DFT results

[r2SCAN+rVV10] CaSiP2 in No. 43: compression modulus = 65 GPa
[PBE] LiMg2Ga in No. 225: compression modulus = 40 GPa